Calculated properties

compound	space group	method	Weiss temperature neglecting the 4f magnetic moments [K]
hexagonal TmFeO3	P63cm, hexagonal	DFT (r2SCAN)	-990